First-principles data

crystal & symmetry & method & result \\
\hline
ordered Hf0.5Ti0.5I3 & C2/m & r2SCAN+U+rVV10 & Vzz at the Hf nucleus -5.58 ×10²¹ V/m²; electric field gradient asymmetry η at the hafnium nucleus 0.12; magnitude of the Hf quadrupole coupling constant 455 MHz; Hf NQR frequency ν_NQR (highest line) 97.4 MHz; Vzz at the Ti nucleus 5.10 ×10²¹ V/m²; electric field gradient asymmetry η at the titanium nucleus 0.69 \\
Ba2SrAl2As4 & C2/m & PET-OMAD-S (machine-learned potential) & isotropic shear modulus μ (Hill approximation) 23.09 GPa; isotropic Young's modulus in the Voigt–Reuss–Hill (VRH) scheme 57.95 GPa; ν (Hill average) 0.255; longitudinal acoustic velocity (polycrystalline average) 3.815 km/s; S-wave velocity of the polycrystalline material 2.188 km/s; Debye temperature ΘD from the average sound velocity 240.1 K \\
Y2MnRu3 & P6_3/mmc & DFT-r2SCAN & Vzz at the Ru nucleus 2.62 ×10²¹ V/m²; electric field gradient asymmetry η at the ruthenium nucleus 0.97; magnitude of the Ru quadrupole coupling constant 29.1 MHz; Ru NQR frequency ν_NQR (highest line) 7.75 MHz \\
Tl3MnCr2S6 & C2/m & DFT-r2SCAN & calculated bandgap energy 0.00 eV \\